Calculated properties

Crystal; Symmetry; Case; Method; Remark; Result
Mn2Ga2S5; P-3m1; -; r²SCAN+rVV10; -; "S_vib at 50 K 27.0 J/(mol K); S_vib at 100 K 84.6 J/(mol K); S_vib at 200 K 190.8 J/(mol K); S_vib at 298 K 268.2 J/(mol K); S_vib at 600 K 416.7 J/(mol K); S_vib at 1000 K 529.2 J/(mol K)"
Ni8 Ti1 Y3; R3m; -; DFT-r2SCAN; -; "formation energy relative to the convex hull 81 meV per atom; cohesive energy of the solid 4.84 eV/atom; Fermi-level density of states 0.66 per eV per atom; Sommerfeld constant without mass enhancement 18.5 mJ/(mol K²); ρ_calc 7.55 g/cm^3"
Au4 Nb1; I4/m; uniaxial strain ε = -0.8% along [001]; PBEsol+DMFT; -; γ 15.825 mJ/(mol K²)
kutnahorite (CaMn(CO3)2); -; -; r²SCAN+U; -; "C_v(50 K) 27 J/(mol K); C_v(100 K) 77 J/(mol K); C_v(200 K) 129 J/(mol K); C_v(298 K) 158 J/(mol K); C_v(600 K) 207 J/(mol K); C_v(1000 K) 230 J/(mol K)"
Mo1 Ta2 W4; R-3m; uniaxial strain ε = -0.8% along [0001]; PBEsol+DMFT; -; γ 6.797 mJ/(mol K²)
N3 V4; I4/mmm; -; PBEsol+DMFT; -; γ 16.198 mJ/(mol K²)
Sn1 Te5; C2/m; -; r²SCAN+rVV10; -; "formation energy relative to the convex hull 60 meV per atom; cohesive energy of the solid 2.70 eV/atom; Fermi-level density of states 0.21 per eV per atom; Sommerfeld constant without mass enhancement 2.88 mJ/(mol K²); ρ_calc 6.33 g/cm^3; formation enthalpy with spin-orbit coupling -0.033 eV/atom"
Ag1 Cu7; Cmmm; -; DFT-r2SCAN; -; "formation energy relative to the convex hull 57 meV per atom; cohesive energy of the solid 3.71 eV/atom; Fermi-level density of states 0.30 per eV per atom; Sommerfeld constant without mass enhancement 5.76 mJ/(mol K²); ρ_calc 9.40 g/cm^3"
P1 Ru2 Sn1; Pmmn; -; DFT-r2SCAN; -; "formation energy relative to the convex hull 0.0 meV per atom; cohesive energy of the solid 5.26 eV/atom; Fermi-level density of states 0.51 per eV per atom; Sommerfeld constant without mass enhancement 4.84 mJ/(mol K²); ρ_calc 9.05 g/cm^3; formation enthalpy with spin-orbit coupling -0.444 eV/atom"
VPd3; Pm-3m; +1.6% biaxial strain in the (111) plane; PBEsol+DMFT; not the ground state; γ 76.64 mJ/(mol K²)
Ir5 Ni1; Pm; -; PBEsol+DMFT; -; γ 20.058 mJ/(mol K²)
Zr73Al27 glass (at.%); -; -; DFT-r2SCAN; a learned potential made the glass; "DOS(E_F) 0.93 per eV per atom; bare electronic specific heat coefficient 2.6 ×10⁻⁴ k_B/K per atom"
Mg1 P1 Pd1; P-62m; -; DFT-r2SCAN; -; "formation energy relative to the convex hull 46 meV per atom; cohesive energy of the solid 3.73 eV/atom; Fermi-level density of states 0.54 per eV per atom; Sommerfeld constant without mass enhancement 3.81 mJ/(mol K²); ρ_calc 5.75 g/cm^3"
Cu2CdSnTeSe3; Cm; -; r²SCAN+rVV10; -; "formation energy relative to the convex hull 21 meV per atom; cohesive energy of the solid 3.34 eV/atom; Fermi-level density of states 0.004 per eV per atom; Sommerfeld constant without mass enhancement 0.072 mJ/(mol K²); ρ_calc 5.88 g/cm^3; formation enthalpy with spin-orbit coupling -0.373 eV/atom"
Ga1 Hf2 Ru5 Si2; P4/mbm; -; DFT-r2SCAN; -; "formation energy relative to the convex hull 0.0 meV per atom; cohesive energy of the solid 6.39 eV/atom; Fermi-level density of states 0.30 per eV per atom; Sommerfeld constant without mass enhancement 7.0 mJ/(mol K²); ρ_calc 11.08 g/cm^3; formation enthalpy with spin-orbit coupling -0.755 eV/atom"
Ba1 Ga1 Mg2 Pt1; P4/mmm; -; DFT-r2SCAN; -; "formation energy relative to the convex hull 83 meV per atom; cohesive energy of the solid 3.36 eV/atom; Fermi-level density of states 0.27 per eV per atom; Sommerfeld constant without mass enhancement 3.20 mJ/(mol K²); ρ_calc 5.86 g/cm^3; formation enthalpy with spin-orbit coupling -0.555 eV/atom"
Ba3ZnNb2O9; P-3m1; -; DFT-r2SCAN; -; "S_vib at 50 K 27 J/(mol K); S_vib at 100 K 102 J/(mol K); S_vib at 200 K 246 J/(mol K); S_vib at 298 K 360 J/(mol K); S_vib at 600 K 594 J/(mol K); S_vib at 1000 K 778 J/(mol K)"
VRhSb; F-43m; -; DFT-r2SCAN; -; "formation energy relative to the convex hull 3 meV per atom; cohesive energy of the solid 4.66 eV/atom; Fermi-level density of states 0.59 per eV per atom; Sommerfeld constant without mass enhancement 4.17 mJ/(mol K²); ρ_calc 8.20 g/cm^3; formation enthalpy with spin-orbit coupling -0.440 eV/atom"
F12 Mg1 Rb2 V3; C2/m; -; r²SCAN+U; -; "formation energy relative to the convex hull 9 meV per atom; Fermi-level density of states 0.27 per eV per atom; Sommerfeld constant without mass enhancement 11.3 mJ/(mol K²); ρ_calc 3.45 g/cm^3"
B12 Ga3 I1 K3 S12 Sm1; P6322; -; DFT-r2SCAN; -; "C_v(50 K) 160 J/(mol K); C_v(100 K) 288 J/(mol K); C_v(200 K) 461 J/(mol K); C_v(298 K) 570 J/(mol K); C_v(600 K) 714 J/(mol K); C_v(1000 K) 765 J/(mol K)"
YMg2Ga6; P6/mmm; -; DFT-r2SCAN; -; "formation energy relative to the convex hull 85 meV per atom; cohesive energy of the solid 3.00 eV/atom; Fermi-level density of states 0.33 per eV per atom; Sommerfeld constant without mass enhancement 7.02 mJ/(mol K²); ρ_calc 5.42 g/cm^3"
Al1 B4 Ti1; P6/mmm; (11-20) in-plane biaxial strain of +3%; PBEsol+DMFT; -; γ 3.228 mJ/(mol K²)
Au4 Cu3 Ni1; Pmmm; -; DFT-r2SCAN; -; "formation energy relative to the convex hull 36 meV per atom; cohesive energy of the solid 3.76 eV/atom; Fermi-level density of states 0.39 per eV per atom; Sommerfeld constant without mass enhancement 7.44 mJ/(mol K²); ρ_calc 15 g/cm^3; formation enthalpy with spin-orbit coupling -0.025 eV/atom"
Pt4 V1; C2/m; -; PBEsol+DMFT; -; γ 17.495 mJ/(mol K²)
Co1 Pd3; C2/m; -; PBEsol+DMFT; -; γ 98.28 mJ/(mol K²)
Cd1 Pt6 Zr1; P4/mmm; -; DFT-r2SCAN; -; "formation energy relative to the convex hull 0.0 meV per atom; cohesive energy of the solid 5.83 eV/atom; Fermi-level density of states 0.73 per eV per atom; Sommerfeld constant without mass enhancement 13.76 mJ/(mol K²); ρ_calc 17.68 g/cm^3; formation enthalpy with spin-orbit coupling -0.694 eV/atom"
caesium nickel chloride (CsNiCl3); P63/mmc; -; r²SCAN+U+rVV10; -; "C_v(50 K) 45.0 J/(mol K); C_v(100 K) 85.0 J/(mol K); C_v(200 K) 111.5 J/(mol K); C_v(298 K) 118.5 J/(mol K); C_v(600 K) 123.0 J/(mol K); C_v(1000 K) 124.0 J/(mol K)"
Ba1 Ca14 Y1; Amm2; -; DFT-r2SCAN; -; "formation energy relative to the convex hull 36 meV per atom; cohesive energy of the solid 2.17 eV/atom; Fermi-level density of states 0.69 per eV per atom; Sommerfeld constant without mass enhancement 25.9 mJ/(mol K²); ρ_calc 1.88 g/cm^3"
CoSb2 with aluminum occupying 5 out of 16 antimony sites; -; -; DFT-r2SCAN; it fails the test of stability; "volume change on formation from the elements -10.9 %; heat of formation 0.00847 eV/atom; signed distance to the convex hull of competing phases (negative if stable) 0.31 eV/atom"
Fe5 Mn1; Cm; -; DFT-r2SCAN; -; "formation energy relative to the convex hull 149 meV per atom; cohesive energy of the solid 4.28 eV/atom; Fermi-level density of states 0.67 per eV per atom; Sommerfeld constant without mass enhancement 9.54 mJ/(mol K²); ρ_calc 7.35 g/cm^3"
SrCaVF6; P-31c; -; r²SCAN+U; -; "C_v(50 K) 43.2 J/(mol K); C_v(100 K) 101.7 J/(mol K); C_v(200 K) 170.1 J/(mol K); C_v(298 K) 196.2 J/(mol K); C_v(600 K) 216.9 J/(mol K); C_v(1000 K) 221.4 J/(mol K)"
Ba1 N8 Si6; Imm2; -; DFT-r2SCAN; -; "S_vib at 50 K 10 J/(mol K); S_vib at 100 K 38 J/(mol K); S_vib at 200 K 110 J/(mol K); S_vib at 298 K 183 J/(mol K); S_vib at 600 K 372 J/(mol K); S_vib at 1000 K 543 J/(mol K)"